Calculated properties

Mn2Pt9Sb (P4/mmm, no. 123) by DFT (r2SCAN) → heat of formation -0.41 eV atom⁻¹